Computed values

La2O [P4/mmm, no. 123]
functional: r²SCAN+rVV10
total spin moment per formula unit: 0.00 μB

Rb2LiVBr6 [C2/m, no. 12]
functional: r²SCAN+rVV10
remark: the magnetic order is undecided
total spin moment per formula unit: 0.00 μB